Within r2SCAN+U, CoSn(SO4)2 (P-1) is found to have a DOS effective mass m_d* of the conduction band of 33 m_e, an effective density of states for electrons at T = 300 K of 4.8e+21 cm^-3, a gap to the next-higher conduction band in the same spin channel of 0.72 eV, a hole mass of 3.3 m_e, a m_dh* of 4.2 m_e and a hole effective density of states (Nv) at 300 K of 2.2e+20 cm^-3.